DFT results

When Sr<sub>2</sub>Ni<sub>3</sub> [P-3m1, trigonal] is calculated with HSE06, the lowest q = 0 optical phonon frequency ν<sub>opt</sub> (minus sign if imaginary) is 47.69 cm-1.